According to r2SCAN and r2SCAN+rVV10, orthorhombic In2 S1 Te2 in Imm2 has a highest linear electro-optical (Pockels) coefficient of 12.4 pm/V, a maximum n³r of 257 pm/V and a largest n³r divided by the dielectric constant along the field of 17.7 pm/V.
At the r2SCAN level, Hf2ZrGeO8 in I-42m shows a highest linear electro-optical (Pockels) coefficient of 1.74 pm/V, a maximum n³r of 17.0 pm/V and a largest n³r divided by the dielectric constant along the field of 0.72 pm/V.
At the r2SCAN level, cation-ordered rocksalt lithium orthoniobate shows a highest linear electro-optical (Pockels) coefficient of 1.24 pm/V, a maximum n³r of 8.83 pm/V, a largest n³r divided by the dielectric constant along the field of 0.51 pm/V and a refr. index of 1.922.
At the r2SCAN level, orthorhombic Al4 Ba1 O7 in Pnma shows a highest linear electro-optical (Pockels) coefficient of 0.00 pm/V, a maximum n³r of 0.00 pm/V and a largest n³r divided by the dielectric constant along the field of 0.00 pm/V.
At the r2SCAN level, chalcopyrite BeSnAs2 in I-42d shows a highest linear electro-optical (Pockels) coefficient of 1.37 pm/V, a maximum n³r of 54.9 pm/V and a largest n³r divided by the dielectric constant along the field of 4.17 pm/V.
According to r2SCAN, tetragonal Ba2 Ge2 Mg1 O7 in P-421m has a highest linear electro-optical (Pockels) coefficient of 0.35 pm/V, a maximum n³r of 1.81 pm/V and a largest n³r divided by the dielectric constant along the field of 0.20 pm/V.
At the r2SCAN level, tetragonal Ge1 O4 Si1 in I-4 shows a highest linear electro-optical (Pockels) coefficient of 1.72 pm/V, a maximum n³r of 6.30 pm/V and a largest n³r divided by the dielectric constant along the field of 1.48 pm/V.
At the r2SCAN level, hexagonal O26 Si4 Sr3 Ta6 in P-62m shows a highest linear electro-optical (Pockels) coefficient of 0.21 pm/V, a maximum n³r of 1.42 pm/V and a largest n³r divided by the dielectric constant along the field of 0.05 pm/V.
According to r2SCAN, triclinic B2 O5 Pb2 in P1 has a highest linear electro-optical (Pockels) coefficient of 2.32 pm/V, a maximum n³r of 20.0 pm/V and a largest n³r divided by the dielectric constant along the field of 1.37 pm/V.